| Formula | Symmetry | Theory | Drude plasma frequency [eV] | Fermi-surface rms average of v_F [×10⁵ m/s] | ρ_0λ product [×10⁻¹⁶ Ω m²] | Minimum plasma frequency [eV] | max. plasma freq. [eV] | ρ_0λ along the best axis [×10⁻¹⁶ Ω m²] |
|---|---|---|---|---|---|---|---|---|
| Nb₅Si₃N | P6₃/mcm | r²SCAN | 3.40 | 4.33 | 19.3 | 3.04 | 4.03 | 13.1 |